Ge5N8Zn2 (space group P21/m)
functional: r²SCAN
formation energy: -0.17 eV per atom

As3AuPd4Sr2 (space group P-4m2)
functional: r²SCAN
formation energy: -0.75 eV per atom

N12Nb8V3 (space group P-31m)
functional: r²SCAN
formation energy: -1.28 eV per atom

O4Sr5 (space group P4/nmm)
functional: r²SCAN
formation energy: -2.60 eV per atom

C12H17NO4 (space group P-1)
functional: r²SCAN+rVV10
formation energy: -0.30 eV per atom

vaterite LuBO3 (space group C2/c)
functional: r²SCAN
formation energy: -3.33 eV per atom

Ag2LuMg (space group P4/mmm)
functional: HSE06
formation energy: -0.26 eV per atom

Ba3SbP (space group Cmmm)
functional: r²SCAN+rVV10
formation energy: -1.19 eV per atom